Simulation summary

PBEsol, harmonic, at constant volume gives TaIrGe [F-43m] (element: Ge) a constant-volume heat capacity at 298 K (PBEsol, harmonic approximation) of 70.5 J/(mol K).
PBEsol, harmonic, at constant volume gives chromium sesquioxide (Cr2O3) [R3̄c, #167] a constant-volume heat capacity at 298 K (PBEsol, harmonic approximation) of 90.0 J/(mol K). In the lab, Cr2O3 (R-3c) shows a heat capacity of 114.8 J/(mol K) (299 K).
PBEsol, harmonic, at constant volume gives BaBeSi₂Te₆ [P1, #1] (element: Ba) a constant-volume heat capacity at 298 K (PBEsol, harmonic approximation) of 229 J/(mol K).
PBEsol, harmonic, at constant volume predicts that DyPtGe [Pnma, #62] has a constant-volume heat capacity at 298 K (PBEsol, harmonic approximation) of 72.3 J/(mol K).